| Compound | Symmetry | Method | Result |
|---|---|---|---|
| C$_{5}$H$_{4}$Br$_{2}$OS$_{2}$ | C2/c | SevenNet-0+D3(BJ) (machine-learned potential) | cell volume 810.1 Å³; number of formula units Z 4 |
| Ir$_{9}$Y$_{2}$B$_{6}$ | P6/mmm | r2SCAN | cell volume 234.3 Å³; number of atoms in the cell 17 |
| MgAl2SnAs4 | I-42m | TM | cell volume 395.8 Å³; number of atoms in the cell 16 |
| YK$_{2}$SbSe$_{4}$ | P2/m | r²SCAN+rVV10 | cell volume 229.7 Å³; number of formula units Z 1; volume per atom 28.71 Å³ |
| HfSi2 | P6/mmm | MACE-MPA-0 (machine-learned potential) | cell volume (Z = 1) 50.60 Å³ |
| WFr$_{3}$H$_{7}$ | Fmm2 | r2SCAN | cell volume (44 atoms) 883.1 Å³ |
| In$_{3}$Mg | Pm-3m | SevenNet-l3i5 (machine-learned potential) | cell volume (4 atoms) 102.0 Å³ |
| RuCoZrSi$_{2}$ | I-4m2 | r2SCAN | cell volume (Z = 2) 144.5 Å³ |